Calculations on tetragonal TiPd₂Zn₃ (P4mm, #99) with r²SCAN (remark: other calculations of this phase find no net moment) yield a magnetic moment of 0.66 μB per formula unit.